PS2 [P-3m1]
functional: r²SCAN+rVV10, harmonic, at constant volume
harmonic heat capacity CV at 298 K (r2SCAN): 66.0 J/(mol K)

BiNbO4 [C2/c]
functional: r²SCAN, harmonic, at constant volume
harmonic heat capacity CV at 298 K (r2SCAN): 118.8 J/(mol K)
observed: BiNbO4 (phase not stated): heat capacity = 121.3 J/(mol K) (298.15 K)

PdPtBe4 [F222], element: Be
functional: r²SCAN, harmonic, at constant volume
harmonic heat capacity CV at 298 K (r2SCAN): 118.2 J/(mol K)

CuZn2AlTe4 [I-42m]
functional: r²SCAN+rVV10, harmonic, at constant volume
harmonic heat capacity CV at 298 K (r2SCAN): 189.6 J/(mol K)

Sn [I4/mmm]
functional: r²SCAN+rVV10, harmonic, at constant volume
harmonic heat capacity CV at 298 K (r2SCAN): 24.4 J/(mol K)
observed: Sn (I41/amd): heat capacity = 26.99 J/(mol K) (298 K)

Ba2CaTeO6 [Fm-3m]
functional: r²SCAN, harmonic, at constant volume
harmonic heat capacity CV at 298 K (r2SCAN): 200 J/(mol K)

La8Ge5S [I-4], element: S
functional: r²SCAN, harmonic, at constant volume
harmonic heat capacity CV at 298 K (r2SCAN): 340 J/(mol K)

Rh4Zn3Sn [P4/mmm]
functional: r²SCAN, harmonic, at constant volume
harmonic heat capacity CV at 298 K (r2SCAN): 188.8 J/(mol K)

Ba3ZnSb2O9 [P63/mmc]
functional: r²SCAN, harmonic, at constant volume
harmonic heat capacity CV at 298 K (r2SCAN): 306 J/(mol K)

HfTe4 [P4/mcc]
functional: r²SCAN, harmonic, at constant volume
harmonic heat capacity CV at 298 K (r2SCAN): 122.0 J/(mol K)

LuOSe [C2/m], element: Se
functional: r²SCAN, harmonic, at constant volume
harmonic heat capacity CV at 298 K (r2SCAN): 66.0 J/(mol K)

Tb5SnTe5 [C2/m]
functional: r²SCAN+rVV10, harmonic, at constant volume
harmonic heat capacity CV at 298 K (r2SCAN): 268 J/(mol K)

Y5BiTe4 [Immm]
functional: r²SCAN+rVV10, harmonic, at constant volume
harmonic heat capacity CV at 298 K (r2SCAN): 243 J/(mol K)

MgCdGe2P4 [I-4]
functional: r²SCAN, harmonic, at constant volume
harmonic heat capacity CV at 298 K (r2SCAN): 175.2 J/(mol K)

Rb2SiS3 [C2/m], element: Si
functional: r²SCAN, harmonic, at constant volume
harmonic heat capacity CV at 298 K (r2SCAN): 133.8 J/(mol K)

Sr29La2O32 [Cmmm]
functional: r²SCAN, harmonic, at constant volume
harmonic heat capacity CV at 298 K (r2SCAN): 1405 J/(mol K)

DyAgO2 [R-3m]
functional: r²SCAN, harmonic, at constant volume
harmonic heat capacity CV at 298 K (r2SCAN): 83.6 J/(mol K)

Ba2Nb2O7 [Cmc21]
functional: r²SCAN+rVV10, harmonic, at constant volume
harmonic heat capacity CV at 298 K (r2SCAN): 218 J/(mol K)

BeSnP2 [I-42d]
functional: r²SCAN+rVV10, harmonic, at constant volume
harmonic heat capacity CV at 298 K (r2SCAN): 81.2 J/(mol K)

TeSe3O [P1]
functional: r²SCAN+rVV10, harmonic, at constant volume
harmonic heat capacity CV at 298 K (r2SCAN): 113.5 J/(mol K)

Er2SI2 [R-3m]
functional: r²SCAN+rVV10, harmonic, at constant volume
harmonic heat capacity CV at 298 K (r2SCAN): 118.5 J/(mol K)

SrIn2O4 [P21/c], element: O
functional: r²SCAN, harmonic, at constant volume
harmonic heat capacity CV at 298 K (r2SCAN): 144.2 J/(mol K)

MgAl6O10 [Cm]
functional: r²SCAN, harmonic, at constant volume
harmonic heat capacity CV at 298 K (r2SCAN): 272 J/(mol K)

YHf5N6 [C2/m]
functional: r²SCAN, harmonic, at constant volume
harmonic heat capacity CV at 298 K (r2SCAN): 240 J/(mol K)